First-principles data

Task: estimate the HSE06 + SOC result for electron transport in ordered Ba0.5Ca0.5O2 (P-1, triclinic).
Answer: thermoelectric power (TEP) at 900 K with doping of 1e+18 per cubic centimetre -628 uV/K, thermoelectric power (TEP) at 900 K with doping of 1e+19 per cubic centimetre -430 uV/K, thermoelectric power (TEP) at 900 K with doping of 1e+20 per cubic centimetre -240 uV/K and thermoelectric power (TEP) at 900 K with doping of 1e+21 per cubic centimetre -97 uV/K